DFT results

crystal & space group & system & theory & remark & (2+/+) thermodynamic transition level above the valence band edge [eV] & (2+/+) thermodynamic transition level below the conduction band edge [eV] & (+/0) thermodynamic transition level above the valence band edge [eV] & donor ionization energy (+/0) [eV] \\
\hline
Se$_{2}$TeY$_{2}$ & Immm, No. 71 & point defect V$_\text{Se}$ & r2SCAN+rVV10 with HSE06 band edges & further charges may be stable & 1.25 & 0.89 & 1.82 & 0.31 \\
O$_{11}$Ta$_{2}$W$_{2}$ & R$\bar{3}$m, No. 166 & point defect V$_\text{O}$, Wyckoff position 18h (0.16, 0.84, 0.08) & HSE06 hybrid DFT & further charges may be stable & 3.12 & 1.19 & 3.25 & 1.05 \\